DFT results

- Mg2SbN3 in Cc: HSE06 total spin moment 0.00 μB per formula unit
- ZrPd2Pt in Cmcm: r2SCAN magnetic moment 0.00 μB per formula unit
- Rb4K2O in I4/mmm: r2SCAN magnetic moment 0.00 μB/formula unit
- PtGaSi in P4/nmm: r2SCAN magnetic moment 0.00 μB/formula unit
- AcAgAs2 in P4/nmm: r2SCAN magnetic moment per formula unit 0.00 μB
- RePt6Ge in Fm-3m: r2SCAN total magnetic moment 0.00 μB per formula unit
- ThGeO4 in I41/a: HSE06 total magnetic moment 0.00 μB per formula unit
- MnNi4 in C2/m: vdW-DF2 (remark: another spin order may be lower) magnetic moment per formula unit 3.62 μB
- orthorhombic Y2TiO5: PBEsol magnetic moment per formula unit 0.00 μB
- Th2IrBr2 in R-3m: rev-vdW-DF2 total spin moment 0.00 μB/formula unit
- Fe2MnSi in Fm-3m: MS2 (remark: in its own antiferromagnetic order) M_tot per f.u. 0.00 Bohr magnetons
- Bi6Zn2Te4Se2S5 in P3m1: r2SCAN+rVV10 total magnetic moment 0.00 μB/formula unit
- SrFe2O6 in P-31m: PBEsol (remark: other calculations of this phase find no net moment) magnetic moment per formula unit 6.00 μB
- Nb3CrC4 in Pm-3m: LAK (remark: another spin order may be lower) magnetic moment 2.40 μB/formula unit
- CoAg2Cu3 in P3m1: MS-PBEl (remark: another spin order may be lower) net magnetic moment 1.93 μB per formula unit
- Ba5V5O14 in P-3m1: r2SCAN+U (remark: the magnetic order is undecided) magnetic moment 7.00 μB/formula unit